AsTa (I41md) by PBEsol → elastic constant C44 95.84 GPa, isotropic Poisson ratio (VRH) 0.278, speed of sound (longitudinal, polycrystalline) 5.108 km/s, polycrystalline shear wave velocity 2.833 km/s, θ_D from elastic constants 364.8 K